{"formula": "Cr2N", "sg": "P-31m", "case": "dilute Al solute", "xc": "DFT (r2SCAN)", "remark": "it replaces Cr", "enthalpy of dissolution per solute atom at saturation [eV]": 1.65, "misfit volume ΔV [Å³ per solute atom]": 1.9}
{"formula": "ordered CuIn0.5Ga0.5Te2", "sg": "I-4", "case": "holes", "xc": "r²SCAN + SOC", "remark": "The undoped crystal's own electrons and holes change the coefficient by 10 μV/K or more up to 10¹⁸ per cm³ at 600 K and up to 10¹⁹ at 900 K, and the second set's often at heavier doping and lower temperature too. Those values, of which some even have their sign reversed, hang on the gap, and on giving electrons and holes the same relaxation time. r2SCAN usually makes a gap too narrow. HSE06 gives these bands a gap of 1.00 eV", "thermoelectric power at 600 K and a carrier density of 1e+18 cm⁻³ [uV/K]": 496, "thermoelectric power at 600 K and a carrier density of 1e+19 cm⁻³ [uV/K]": 345, "thermoelectric power at 600 K and a carrier density of 1e+20 cm⁻³ [uV/K]": 168, "thermoelectric power at 600 K and a carrier density of 1e+21 cm⁻³ [uV/K]": 67}
{"formula": "Rb2TiCl4F2", "sg": "C2/m", "xc": "r²SCAN+rVV10", "EFG tensor eigenvalue Vzz for Rb [×10²¹ V/m²]": -0.56, "Rb-site field-gradient asymmetry parameter": 0.12, "Rb quadrupolar coupling magnitude [MHz]": 1.79, "max. NQR freq. (Rb) [MHz]": 0.899, "EFG tensor eigenvalue Vzz for Ti [×10²¹ V/m²]": -8.96, "Ti-site field-gradient asymmetry parameter": 0.08}
{"formula": "tetragonal TmAgTe2", "case": "holes", "xc": "r²SCAN + SOC", "remark": "The undoped crystal's own electrons and holes change the coefficient by 10 μV/K or more up to 10¹⁸ per cm³ at 900 K, and the second set's often at heavier doping and lower temperature too. Those values hang on the gap, and on giving electrons and holes the same relaxation time. r2SCAN usually makes a gap too narrow. In the DFT code and without spin-orbit coupling, HSE06 gives these bands a gap of 1.40 eV", "thermoelectric power at 300 K and a carrier density of 1e+18 cm⁻³ [uV/K]": 393, "thermoelectric power at 300 K and a carrier density of 1e+19 cm⁻³ [uV/K]": 219, "thermoelectric power at 300 K and a carrier density of 1e+20 cm⁻³ [uV/K]": 96, "thermoelectric power at 300 K and a carrier density of 1e+21 cm⁻³ [uV/K]": 34}
{"formula": "Eu3Sc2Sb3O14", "sg": "Cm", "xc": "hybrid DFT (HSE06)", "calculated minimum direct energy gap [eV]": 0.21}
{"formula": "EuRu2Ge2", "sg": "I4/mmm", "case": "(101) surface, ending in Ru over Ge", "xc": "DFT (r2SCAN)", "work function φ [eV]": 4.4}
{"formula": "thorium nitride bromide", "sg": "P4/nmm", "case": "vacancy on the Th sublattice (V_Th)", "xc": "r²SCAN+rVV10 with HSE06 band edges", "(+2/+1) level relative to the valence band maximum [eV]": 1.41, "(+2/+1) level's depth below the conduction band minimum [eV]": 2.22, "(+1/-4) level relative to the valence band maximum [eV]": 1.71, "(+1/-4) level's depth below the conduction band minimum [eV]": 1.91}
{"formula": "Ca2Pt7HgP3", "sg": "I-4m2", "xc": "DFT (r2SCAN)", "modulus of rigidity (G) [GPa]": 47, "modulus of elasticity [GPa]": 128}